Calculated properties

cubic TiNiAuAl in F-43m
functional: r2SCAN
E_hull: 105 meV/atom
crystal binding energy relative to isolated atoms: 4.57 eV atom⁻¹
electronic DOS g(EF): 0.60 per eV per atom
unenhanced Sommerfeld coefficient γ: 5.64 mJ/(mol K²)
mass density: 9.42 g/cc
DFT+SOC formation energy: -0.505 eV atom⁻¹

Sr2Ir in Fm-3m
functional: r2SCAN
E_hull: 156 meV/atom
crystal binding energy relative to isolated atoms: 3.68 eV atom⁻¹
electronic DOS g(EF): 1.02 per eV per atom
unenhanced Sommerfeld coefficient γ: 7.23 mJ/(mol K²)
mass density: 6.51 g/cc
DFT+SOC formation energy: -0.065 eV atom⁻¹

LiEuPd2As2 in P-3m1
functional: r2SCAN
E_hull: 0.0 meV/atom
crystal binding energy relative to isolated atoms: 3.85 eV atom⁻¹
electronic DOS g(EF): 0.56 per eV per atom
unenhanced Sommerfeld coefficient γ: 7.92 mJ/(mol K²)
mass density: 7.91 g/cc

triclinic Ni6Ir2Ge in P-1
functional: r2SCAN
E_hull: 62 meV/atom
crystal binding energy relative to isolated atoms: 5.17 eV atom⁻¹
electronic DOS g(EF): 1.06 per eV per atom
unenhanced Sommerfeld coefficient γ: 22.41 mJ/(mol K²)
mass density: 12.71 g/cc
DFT+SOC formation energy: -0.062 eV atom⁻¹

rhombohedral NaPuTe2 in R-3m
functional: r2SCAN+rVV10
E_hull: 0.0 meV/atom
crystal binding energy relative to isolated atoms: 3.83 eV atom⁻¹
electronic DOS g(EF): 0.06 per eV per atom
unenhanced Sommerfeld coefficient γ: 0.60 mJ/(mol K²)
mass density: 6.68 g/cc
DFT+SOC formation energy: -1.341 eV atom⁻¹

tetragonal Mg2PdAu in P4/mmm
functional: r2SCAN
E_hull: 1 meV/atom
crystal binding energy relative to isolated atoms: 3.40 eV atom⁻¹
electronic DOS g(EF): 0.30 per eV per atom
unenhanced Sommerfeld coefficient γ: 2.84 mJ/(mol K²)
mass density: 8.81 g/cc
DFT+SOC formation energy: -0.668 eV atom⁻¹

orthorhombic YPtIn4 in Cmcm
functional: r2SCAN
E_hull: 39 meV/atom
crystal binding energy relative to isolated atoms: 3.83 eV atom⁻¹
electronic DOS g(EF): 0.23 per eV per atom
unenhanced Sommerfeld coefficient γ: 3.18 mJ/(mol K²)
mass density: 8.93 g/cc
DFT+SOC formation energy: -0.597 eV atom⁻¹

Zr4PtC2 in Cmcm
functional: r2SCAN
E_hull: 30 meV/atom
crystal binding energy relative to isolated atoms: 7.19 eV atom⁻¹
electronic DOS g(EF): 0.43 per eV per atom
unenhanced Sommerfeld coefficient γ: 7.07 mJ/(mol K²)
mass density: 8.41 g/cc
DFT+SOC formation energy: -0.948 eV atom⁻¹

hexagonal ZrCuGa in P6_3/mmc
functional: r2SCAN
E_hull: 115 meV/atom
crystal binding energy relative to isolated atoms: 4.54 eV atom⁻¹
electronic DOS g(EF): 0.21 per eV per atom
unenhanced Sommerfeld coefficient γ: 1.50 mJ/(mol K²)
mass density: 7.67 g/cc

orthorhombic La6Zn5Ge in Cmmm
functional: r2SCAN
E_hull: 40 meV/atom
crystal binding energy relative to isolated atoms: 3.32 eV atom⁻¹
electronic DOS g(EF): 0.93 per eV per atom
unenhanced Sommerfeld coefficient γ: 26.2 mJ/(mol K²)
mass density: 6.44 g/cc

monoclinic Pd8Pt2Bi in C2/m
functional: r2SCAN
E_hull: 15 meV/atom
crystal binding energy relative to isolated atoms: 4.33 eV atom⁻¹
electronic DOS g(EF): 1.10 per eV per atom
unenhanced Sommerfeld coefficient γ: 28.6 mJ/(mol K²)
mass density: 13.94 g/cc
DFT+SOC formation energy: -0.089 eV atom⁻¹

cubic Na3Si17 in Fd-3m
functional: r2SCAN
E_hull: 21 meV/atom
crystal binding energy relative to isolated atoms: 4.13 eV atom⁻¹
electronic DOS g(EF): 0.28 per eV per atom
unenhanced Sommerfeld coefficient γ: 13.2 mJ/(mol K²)
mass density: 2.28 g/cc